Computed values

Within r²SCAN+rVV10, Ba3PtI4 [P63/m] is found to have a volume of the conventional unit cell of 623.8 Å³ and a number of formula units Z of 2.
Ra2TeSe [#166] was studied in r²SCAN+rVV10, where its volume of the conventional unit cell (hexagonal axes) equals 516.0 Å³ and its number of formula units Z equals 3.
SiSn [#156] was studied in GFN1-xTB (tight binding), where its volume of the conventional unit cell equals 550.6 Å³ and its number of formula units Z equals 10.
Within GGA-PBEsol, HfZrWN3 [P3m1] is found to have a volume of the conventional unit cell of 65.83 Å³ and a number of atoms in the cell of 6.